Computed values

compound & symmetry & functional & CBM splitting between the two spin channels [eV] & Z_VBM & Z(CBM) \\
\hline
La3Mo2O10 & No. 1 & GW (G0W0@r²SCAN) & 0.09 & 0.72 & 0.75 \\